Simulation summary

Calculations on Ti2AlGe3 (Amm2) with r²SCAN yield a Vzz(Al) of -1.18 ×10²¹ V/m², an aluminum electric field gradient (EFG) asymmetry parameter of 0.06, a modulus of the aluminum nuclear quadrupole coupling e²Qq/h of 4.19 MHz and a highest zero-field quadrupole resonance frequency of the Al nuclei of 1.26 MHz.
With r²SCAN+U, we obtain for Mn2FeGaO6 (P1) a distance to the convex hull of 43 meV per atom and a density of 5.43 g/cm³.
With r²SCAN, we obtain for Na6CdGe2 (C2/m) a real permittivity ε′ at 633 nm of -0.44 and an imaginary part of the dielectric constant at a wavelength of 633 nm of 19.
With WC, we obtain for CoPtCuAl3 (Pmm2) a calculated E_gap of 0.0 eV.
With r²SCAN+U, we obtain for Cs3FeO4 (Imm2) a distance to the convex hull of 37 meV per atom and a density of 4.61 g/cm³.
Calculations on PbSb2Te4 (R-3m) with r²SCAN+rVV10 (remark: without LO-TO splitting) yield a highest optical phonon frequency at Γ of 166 cm^-1.
With r²SCAN, we obtain for LaAgAl2Si (Imm2) an intraband plasma frequency of 2.80 eV, a root-mean-square Fermi velocity of 4.66 ×10⁵ m/s, a ρλ of 31.7 ×10⁻¹⁶ Ω m², a minimum plasma frequency of 2.66 eV, a largest principal plasma frequency of 2.89 eV and a product of resistivity and electron mean free path along the most favourable axis of 30.0 ×10⁻¹⁶ Ω m².
With r²SCAN, we obtain for La3BC2Br2 (Pnma) an electronic DOS at the Fermi energy of 0.16 per eV per atom.